tetragonal ordered Mg₀.₂₅Hg₀.₅Cd₀.₂₅S (I-42m), (001)-oriented surface, terminated by half a layer of Hg over 2 S, from the bulk band edges
functional: HSE06 hybrid DFT
surface EA: 4.65 eV

monoclinic Al₂Ca₂SiO₇ (P2₁), (10-1)-oriented surface, terminated by O over AlO, from the bulk band edges
functional: r2SCAN meta-GGA
surface EA: 1.85 eV

trigonal ordered Cd₀.₅Zn₀.₅Te (P3m1), (10-10)-oriented surface, terminated by ZnTe over CdTe, from the bulk band edges
functional: r2SCAN+rVV10
surface EA: 4.18 eV

rhombohedral ZrS₂ (R-3m), sheet, 3 layers
functional: HSE06+D3
surface EA: 5.18 eV

triclinic KBr₃ (P-1), (001)-oriented surface, 21.0 Å film
functional: r2SCAN meta-GGA
surface EA: 4.45 eV

cubic V₄MnSe₈ (F-43m), (100)-oriented surface, terminated by 2 Se over 2 Se and 2 V, from the bulk band edges
functional: HSE06 hybrid DFT
surface EA: 4.88 eV

tetragonal AlBaSiF (P4/nmm), (100)-oriented surface, 12.6 Å film
functional: HISS
surface EA: 3.05 eV

Ag2Ga2Te3Se (C2), (110) surface, ending in Ag over Te, from the bulk band edges
functional: r2SCAN+rVV10
surface EA: 4.40 eV

trigonal GaLaTeO₆ (P-31c), (10-10)-oriented surface, terminated by Ga (out of GaTe) over half a layer of O, half a layer of O, Te (out of GaTe) and La₂O₄, from the bulk band edges
functional: r2SCAN meta-GGA
surface EA: 3.13 eV

V3AsTe3 (P63/m), (11-20) surface, ending in half a plane of As over V, from the bulk band edges
functional: HSE06 hybrid DFT
surface EA: 4.85 eV

rhombohedral Cr₂SrRb₂O₈ (R-3m), (01-18)-oriented surface, terminated by 2 O over RbO, from the bulk band edges
functional: HSE06 hybrid DFT
surface EA: 2.93 eV

monoclinic CaSb₂F₈ (C2/m), (110)-oriented surface, terminated by F over F and Sb, from the bulk band edges
functional: HSE06 hybrid DFT
surface EA: 1.94 eV

trigonal SnMnZnF₆ (P-31c), (10-10)-oriented surface, terminated by Zn (out of ZnMn) over half a layer of F, half a layer of F, Mn (out of ZnMn) and Sn₂F₄, from the bulk band edges
functional: r2SCAN+U
surface EA: 3.08 eV

orthorhombic HgCu₂SiTe₂Se₂ (Fmm2), (010)-oriented surface, terminated by half a layer of Cu over Te, from the bulk band edges
functional: HSE06 hybrid DFT
surface EA: 4.96 eV

trigonal InBP₂ (P3m1), (11-20)-oriented surface, 9.0 Å film
functional: PBEsol+D3
surface EA: 4.13 eV

cubic FeSi₆₄ (P-43m), (100)-oriented surface, terminated by 8 Si over 8 Si, 8 Si, 8 Si, 8 Si, 8 Si and FeSi₈, from the bulk band edges
functional: HSE06 hybrid DFT
surface EA: 4.30 eV

SrNiRuO6 (C2), (021) surface, ending in 2 O over Ru, from the bulk band edges
functional: r2SCAN+U
surface EA: 5.48 eV

monazite-type LaAsO₄ (P2₁/c), (001)-oriented surface, terminated by O over 2 O, from the bulk band edges
functional: r2SCAN meta-GGA
surface EA: 2.77 eV

orthorhombic MoNiO₄ (Cmcm), (110)-oriented surface, 4.7 Å film
functional: r2SCAN+rVV10
surface EA: 5.63 eV

triclinic BiYCaSrO₆ (P-1), (010)-oriented surface, terminated by O over O and SrO, from the bulk band edges
functional: r2SCAN meta-GGA
surface EA: 3.83 eV

orthorhombic ZnSrO₂ (Pnma), (010)-oriented surface, 5.0 Å film
functional: HLE16
surface EA: 2.67 eV

NaCl-type BaPo, (110)-oriented surface, 12.5 Å film
functional: r2SCAN+D4+SOC
surface EA: 2.46 eV

orthorhombic PdRb₂O₂ (Cmc2₁), (010)-oriented surface, 22.3 Å film
functional: MS1
surface EA: 1.33 eV

monoclinic AlCs₃Te₃ (P2₁/c), (010)-oriented surface, terminated by Cs over Te, from the bulk band edges
functional: r2SCAN+rVV10
surface EA: 1.46 eV